DFT results

With r2SCAN meta-GGA, we obtain for AuHf4In3 (I4/mmm) a unit cell volume (16 atoms) of 329.4 Å³.

Calculations on Au5Pt (P2/m) with MACE-MPA-0 (machine-learned potential) yield a unit-cell volume of 105.6 Å³ and a number of formula units Z of 1.

With r2SCAN meta-GGA, we obtain for K3NaBe2F8 (P-3m1) a cell volume of 192.1 Å³ and a number of atoms in the cell of 14.

With TM, we obtain for AlV5 (Cmmm) a cell volume of 163.0 Å³ and a number of atoms in the cell of 12.

With DFT (PBEsol), we obtain for cadmium hexafluorozirconate (R-3) a unit cell volume (hexagonal axes) of 446.1 Å³ and a number of formula units Z of 3.

Calculations on AlW2 (I4/mmm) with HSE06 hybrid DFT yield a volume of the unit cell (Z = 2) of 92.84 Å³.

Calculations on AsBi3Nb2Ta2 (C2) with DFT-LDA yield a unit-cell volume of 331.5 Å³, a number of formula units Z of 2 and a volume per atom of 20.72 Å³.

Calculations on Ag2CdSnSe4 (Pm) with r²SCAN+rVV10 yield a cell volume V (8 atoms) of 221.6 Å³ and a volume per atom of 27.70 Å³.